Simulation summary

## SrZn2Al2 (I4/mmm)
DFT-r2SCAN results
formation energy relative to the convex hull: 72 meV atom⁻¹
cohesive energy: 2.64 eV/atom
electronic density of states at the Fermi level N(EF): 0.36 per eV per atom
γ_bare: 4.25 mJ/(mol K²)
mass per unit volume: 4.30 g cm⁻³

## ordered CaPd2Sn0.5Ge1.5 (P-4m2)
DFT-r2SCAN results
formation energy relative to the convex hull: 30 meV atom⁻¹
cohesive energy: 4.24 eV/atom
electronic density of states at the Fermi level N(EF): 0.42 per eV per atom
γ_bare: 4.90 mJ/(mol K²)
mass per unit volume: 7.15 g cm⁻³
ΔEf with SOC: -0.692 eV/atom

## CsCl-type CdNd
DFT-r2SCAN results
formation energy relative to the convex hull: 0.0 meV atom⁻¹
electronic density of states at the Fermi level N(EF): 0.92 per eV per atom
γ_bare: 4.34 mJ/(mol K²)
mass per unit volume: 7.52 g cm⁻³
total magnetic moment without the 4f contribution: 0.51 μB per formula unit

## UHg2 (P6/mmm)
DFT-r2SCAN results
formation energy relative to the convex hull: 0.0 meV atom⁻¹
cohesive energy: 2.25 eV/atom
electronic density of states at the Fermi level N(EF): 0.47 per eV per atom
γ_bare: 3.30 mJ/(mol K²)
mass per unit volume: 14.84 g cm⁻³
ΔEf with SOC: -0.158 eV/atom
experimental value: density 15.29 g/cm³ (hexagonal), formation enthalpy -3.9 kcal/mol

## AuCo2MnN (P4/mmm)
DFT-r2SCAN results
formation energy relative to the convex hull: 43 meV atom⁻¹
cohesive energy: 4.37 eV/atom
electronic density of states at the Fermi level N(EF): 0.47 per eV per atom
γ_bare: 5.60 mJ/(mol K²)
mass per unit volume: 10.92 g cm⁻³
ΔEf with SOC: -0.201 eV/atom

## Ba3AgSb2O9 (P-3m1)
DFT-r2SCAN results
formation energy relative to the convex hull: 24 meV atom⁻¹
cohesive energy: 4.72 eV/atom
electronic density of states at the Fermi level N(EF): 0.08 per eV per atom
γ_bare: 2.9 mJ/(mol K²)
mass per unit volume: 6.98 g cm⁻³
ΔEf with SOC: -2.076 eV/atom

## CaPtSn (P-62m)
DFT-r2SCAN results
formation energy relative to the convex hull: 42 meV atom⁻¹
cohesive energy: 4.63 eV/atom
electronic density of states at the Fermi level N(EF): 0.40 per eV per atom
γ_bare: 2.79 mJ/(mol K²)
mass per unit volume: 8.88 g cm⁻³
ΔEf with SOC: -0.934 eV/atom

## La3Mg2Pd3 (P63/mcm)
DFT-r2SCAN results
formation energy relative to the convex hull: 48 meV atom⁻¹
cohesive energy: 4.10 eV/atom
electronic density of states at the Fermi level N(EF): 0.76 per eV per atom
γ_bare: 14.32 mJ/(mol K²)
mass per unit volume: 6.69 g cm⁻³